Calculated properties

Ga2SbP [I-42d] (temperature: 300, mass of: P, mass: 70.0) was studied in Boltzmann equation in the hybrid HSE06, with P's mass set to 70, where its average lattice thermal conductivity at 300 K from the Boltzmann transport equation (HSE06, mass of one element changed) equals 22.80 W/m-K, its largest eigenvalue of the κ_l tensor at 300 K (Peierls–Boltzmann equation, HSE06, mass of one species rescaled) equals 23.44 W/m-K, its lattice thermal conductivity along the least conductive direction at 300 K (BTE, HSE06, atomic mass of one element changed) equals 21.54 W/m-K, its lattice thermal conductivity anisotropy ratio κ_max/κ_min at 300 K (BTE, HSE06, one element's mass changed) equals 1.09, its mean lattice thermal conductivity κ_l at 300 K from HSE06 Boltzmann transport, with all elements monoisotopic and one assigned a different mass equals 23.26 W/m-K and its HSE06-BTE average phonon linewidth normalized by frequency at 300 K with mass substitution on one element equals 0.40 %.
ZnAlSbTe [R3m] (temperature: 300, grain: 20, mass of: Al, mass: 114.8) was studied in Boltzmann equation in the hybrid HSE06, with Al's mass set to 114.8, where its average lattice thermal conductivity at 300 K from the Boltzmann transport equation (HSE06, mass of one element changed) equals 15.07 W/m-K, its largest eigenvalue of the κ_l tensor at 300 K (Peierls–Boltzmann equation, HSE06, mass of one species rescaled) equals 15.18 W/m-K, its lattice thermal conductivity along the least conductive direction at 300 K (BTE, HSE06, atomic mass of one element changed) equals 14.84 W/m-K, its lattice thermal conductivity anisotropy ratio κ_max/κ_min at 300 K (BTE, HSE06, one element's mass changed) equals 1.02, its mean lattice thermal conductivity κ_l at 300 K from HSE06 Boltzmann transport, with all elements monoisotopic and one assigned a different mass equals 15.43 W/m-K and its HSE06-BTE average phonon linewidth normalized by frequency at 300 K with mass substitution on one element equals 0.74 %.
Zn2GeO4 [R-3] (temperature: 300, mass of: Ge, mass: 220.0) was studied in Boltzmann equation in the hybrid HSE06, with Ge's mass set to 220, where its average lattice thermal conductivity at 300 K from the Boltzmann transport equation (HSE06, mass of one element changed) equals 6.13 W/m-K, its largest eigenvalue of the κ_l tensor at 300 K (Peierls–Boltzmann equation, HSE06, mass of one species rescaled) equals 8.87 W/m-K, its lattice thermal conductivity along the least conductive direction at 300 K (BTE, HSE06, atomic mass of one element changed) equals 4.76 W/m-K, its lattice thermal conductivity anisotropy ratio κ_max/κ_min at 300 K (BTE, HSE06, one element's mass changed) equals 1.86, its mean lattice thermal conductivity κ_l at 300 K from HSE06 Boltzmann transport, with all elements monoisotopic and one assigned a different mass equals 6.29 W/m-K and its HSE06-BTE average phonon linewidth normalized by frequency at 300 K with mass substitution on one element equals 1.20 %.
Within Boltzmann equation in the hybrid HSE06, with Mg's mass set to 86.6, AgMg2GaS4 [I-42m] (temperature: 300, mass of: Mg, mass: 86.6) is found to have an average lattice thermal conductivity at 300 K from the Boltzmann transport equation (HSE06, mass of one element changed) of 3.98 W/m-K, a largest eigenvalue of the κ_l tensor at 300 K (Peierls–Boltzmann equation, HSE06, mass of one species rescaled) of 4.12 W/m-K, a lattice thermal conductivity along the least conductive direction at 300 K (BTE, HSE06, atomic mass of one element changed) of 3.92 W/m-K, a lattice thermal conductivity anisotropy ratio κ_max/κ_min at 300 K (BTE, HSE06, one element's mass changed) of 1.05, a mean lattice thermal conductivity κ_l at 300 K from HSE06 Boltzmann transport, with all elements monoisotopic and one assigned a different mass of 4.05 W/m-K and a HSE06-BTE average phonon linewidth normalized by frequency at 300 K with mass substitution on one element of 1.67 %.